| compound | space group | functional | result |
|---|---|---|---|
| Ga4SSe3 | Cm | HSE06+D3(BJ) | cell volume V 365.9 Å³; number of formula units Z 2 |
| CaFe2O12Se4 | P1 | r²SCAN+U | cell volume V 260.1 Å³; number of formula units Z 1 |
| CeCl6Pd | P-1 | r²SCAN+rVV10 | cell volume V (Z = 1) 208.0 Å³; volume per atom 26.00 Å³ |
| BaO3Sm2 | P-3m1 | r²SCAN-L | unit-cell volume (Z = 1) 103.8 Å³ |